Simulation summary

Q: What does HSE06+SOC give for In0.375Al0.5Ga0.125P/InGaP (50% In), coherently strained to (001)-oriented In0.5Ga0.5P?
A: The hole barrier from the first layer into the second is -0.234 eV, the calculated first layer's gap is 2.109 eV and the calculated second layer's gap is 1.936 eV.

Q: What does a dielectric-dependent hybrid+SOC give for SrSnO3/KTaO3, coherently strained to (001)-oriented KTaO3?
A: The hole barrier from the first layer into the second is -0.433 eV, the calculated first layer's gap is 4.530 eV and the calculated second layer's gap is 3.775 eV.